DFT results

| Crystal | Symmetry | Method | Result |
|---|---|---|---|
| CsGdS2 | P63/mmc | r2SCAN+rVV10 | single-axis rms displacement u$_{rms}$ (Cs, 0 K) 0.045 Å; single-axis rms displacement u$_{rms}$ (Gd, 0 K) 0.035 Å; single-axis rms displacement u$_{rms}$ (S, 0 K) 0.052 Å |
| Al4TiO8 | C2/m | DFT-r2SCAN | single-axis rms displacement u$_{rms}$ (Al, 0 K) 0.042 Å; single-axis rms displacement u$_{rms}$ (Ti, 0 K) 0.040 Å; single-axis rms displacement u$_{rms}$ (O, 0 K) 0.051 Å |
| Ga$_{3}$AlN$_{4}$ | Pm | DFT-r2SCAN | single-axis rms displacement u$_{rms}$ (Ga, 0 K) 0.035 Å; single-axis rms displacement u$_{rms}$ (Al, 0 K) 0.042 Å; single-axis rms displacement u$_{rms}$ (N, 0 K) 0.048 Å |
| 1:2 ordered perovskite barium magnesium tantalate | - | DFT-r2SCAN | single-axis rms displacement u$_{rms}$ (Ba, 0 K) 0.035 Å; single-axis rms displacement u$_{rms}$ (Mg, 0 K) 0.050 Å; single-axis rms displacement u$_{rms}$ (Ta, 0 K) 0.026 Å; single-axis rms displacement u$_{rms}$ (O, 0 K) 0.057 Å |
| Hg3Te2Cl2 | I213 | r2SCAN+rVV10 | single-axis rms displacement u$_{rms}$ (Hg, 0 K) 0.051 Å; single-axis rms displacement u$_{rms}$ (Te, 0 K) 0.043 Å; single-axis rms displacement u$_{rms}$ (Cl, 0 K) 0.070 Å |
| Mg$_{2}$SeS | R-3m | DFT-r2SCAN | single-axis rms displacement u$_{rms}$ (Mg, 0 K) 0.060 Å; single-axis rms displacement u$_{rms}$ (Se, 0 K) 0.041 Å; single-axis rms displacement u$_{rms}$ (S, 0 K) 0.052 Å |
| Mg$_{2}$ZnMnO$_{4}$ | I-42m | r2SCAN+U | single-axis rms displacement u$_{rms}$ (Mg, 0 K) 0.050 Å; single-axis rms displacement u$_{rms}$ (Zn, 0 K) 0.042 Å; single-axis rms displacement u$_{rms}$ (Mn, 0 K) 0.045 Å; single-axis rms displacement u$_{rms}$ (O, 0 K) 0.055 Å |
| BaSrAg2Te2F2 | P4mm | DFT-r2SCAN | single-axis rms displacement u$_{rms}$ (Ag, 0 K) 0.054 Å; single-axis rms displacement u$_{rms}$ (Ba, 0 K) 0.039 Å; single-axis rms displacement u$_{rms}$ (Sr, 0 K) 0.045 Å; single-axis rms displacement u$_{rms}$ (Te, 0 K) 0.041 Å; single-axis rms displacement u$_{rms}$ (F, 0 K) 0.067 Å |
| Sr$_{3}$YFeO$_{6}$ | R-3c | r2SCAN+U | single-axis rms displacement u$_{rms}$ (Sr, 0 K) 0.039 Å; single-axis rms displacement u$_{rms}$ (Y, 0 K) 0.034 Å; single-axis rms displacement u$_{rms}$ (Fe, 0 K) 0.039 Å; single-axis rms displacement u$_{rms}$ (O, 0 K) 0.059 Å |
| Cs$_{3}$CdBr$_{5}$ | I4/mcm | r2SCAN+rVV10 | single-axis rms displacement u$_{rms}$ (Cs, 0 K) 0.053 Å; single-axis rms displacement u$_{rms}$ (Cd, 0 K) 0.049 Å; single-axis rms displacement u$_{rms}$ (Br, 0 K) 0.061 Å |
| LaZn$_{2}$ | Imma | DFT-r2SCAN | single-axis rms displacement u$_{rms}$ (La, 0 K) 0.041 Å; single-axis rms displacement u$_{rms}$ (Zn, 0 K) 0.049 Å |
| Ba$_{2}$SnSb$_{2}$ | Cmc2$_{1}$ | r2SCAN+rVV10 | single-axis rms displacement u$_{rms}$ (Ba, 0 K) 0.043 Å; single-axis rms displacement u$_{rms}$ (Sn, 0 K) 0.043 Å; single-axis rms displacement u$_{rms}$ (Sb, 0 K) 0.043 Å |
| KNaSe | Pnma | r2SCAN+rVV10 | single-axis rms displacement u$_{rms}$ (K, 0 K) 0.065 Å; single-axis rms displacement u$_{rms}$ (Na, 0 K) 0.071 Å; single-axis rms displacement u$_{rms}$ (Se, 0 K) 0.049 Å |
| Cu2GaBSe4 | I-4 | DFT-r2SCAN | single-axis rms displacement u$_{rms}$ (Cu, 0 K) 0.051 Å; single-axis rms displacement u$_{rms}$ (Ga, 0 K) 0.043 Å; single-axis rms displacement u$_{rms}$ (B, 0 K) 0.060 Å; single-axis rms displacement u$_{rms}$ (Se, 0 K) 0.039 Å |
| ScV$_{2}$Ga$_{4}$ | I4/mmm | DFT-r2SCAN | single-axis rms displacement u$_{rms}$ (Sc, 0 K) 0.048 Å; single-axis rms displacement u$_{rms}$ (V, 0 K) 0.040 Å; single-axis rms displacement u$_{rms}$ (Ga, 0 K) 0.041 Å |
| Cs$_{2}$RbV$_{3}$F$_{12}$ | P-1 | r2SCAN+U | single-axis rms displacement u$_{rms}$ (Cs, 0 K) 0.052 Å; single-axis rms displacement u$_{rms}$ (Rb, 0 K) 0.050 Å; single-axis rms displacement u$_{rms}$ (V, 0 K) 0.042 Å; single-axis rms displacement u$_{rms}$ (F, 0 K) 0.070 Å |
| CuBS$_{2}$ | I-42d | DFT-r2SCAN | single-axis rms displacement u$_{rms}$ (Cu, 0 K) 0.047 Å; single-axis rms displacement u$_{rms}$ (B, 0 K) 0.057 Å; single-axis rms displacement u$_{rms}$ (S, 0 K) 0.044 Å |
| Zn5Se4S | R3m | DFT-r2SCAN | single-axis rms displacement u$_{rms}$ (Zn, 0 K) 0.048 Å; single-axis rms displacement u$_{rms}$ (Se, 0 K) 0.042 Å; single-axis rms displacement u$_{rms}$ (S, 0 K) 0.050 Å |
| YPd$_{2}$Ga | Pnma | DFT-r2SCAN | single-axis rms displacement u$_{rms}$ (Y, 0 K) 0.043 Å; single-axis rms displacement u$_{rms}$ (Pd, 0 K) 0.040 Å; single-axis rms displacement u$_{rms}$ (Ga, 0 K) 0.041 Å |
| Na$_{3}$CrCl$_{6}$ | P-31c | r2SCAN+U | single-axis rms displacement u$_{rms}$ (Na, 0 K) 0.075 Å; single-axis rms displacement u$_{rms}$ (Cr, 0 K) 0.048 Å; single-axis rms displacement u$_{rms}$ (Cl, 0 K) 0.064 Å |
| Ti$_{5}$Se$_{4}$ | I4/m | DFT-r2SCAN | single-axis rms displacement u$_{rms}$ (Ti, 0 K) 0.043 Å; single-axis rms displacement u$_{rms}$ (Se, 0 K) 0.039 Å |
| Bi$_{2}$Mg$_{4}$O$_{9}$ | P-3c1 | DFT-r2SCAN | single-axis rms displacement u$_{rms}$ (Bi, 0 K) 0.027 Å; single-axis rms displacement u$_{rms}$ (Mg, 0 K) 0.050 Å; single-axis rms displacement u$_{rms}$ (O, 0 K) 0.054 Å |
| chromium aluminum carbide | R3m | DFT-r2SCAN | single-axis rms displacement u$_{rms}$ (Cr, 0 K) 0.036 Å; single-axis rms displacement u$_{rms}$ (Al, 0 K) 0.049 Å; single-axis rms displacement u$_{rms}$ (C, 0 K) 0.051 Å |
| Pt$_{2}$Sc$_{2}$O$_{7}$ | Fd-3m | DFT-r2SCAN | single-axis rms displacement u$_{rms}$ (Pt, 0 K) 0.023 Å; single-axis rms displacement u$_{rms}$ (Sc, 0 K) 0.043 Å; single-axis rms displacement u$_{rms}$ (O, 0 K) 0.050 Å |
| K2ZnP2O7 | P42/mnm | DFT-r2SCAN | single-axis rms displacement u$_{rms}$ (K, 0 K) 0.060 Å; single-axis rms displacement u$_{rms}$ (Zn, 0 K) 0.044 Å; single-axis rms displacement u$_{rms}$ (P, 0 K) 0.043 Å; single-axis rms displacement u$_{rms}$ (O, 0 K) 0.062 Å |
| Dy$_{2}$OS$_{2}$ | Pnma | DFT-r2SCAN | single-axis rms displacement u$_{rms}$ (Dy, 0 K) 0.033 Å; single-axis rms displacement u$_{rms}$ (O, 0 K) 0.052 Å; single-axis rms displacement u$_{rms}$ (S, 0 K) 0.051 Å |
| GaMoO$_{3}$ | C2/c | r2SCAN+U | single-axis rms displacement u$_{rms}$ (Ga, 0 K) 0.037 Å; single-axis rms displacement u$_{rms}$ (Mo, 0 K) 0.033 Å; single-axis rms displacement u$_{rms}$ (O, 0 K) 0.056 Å |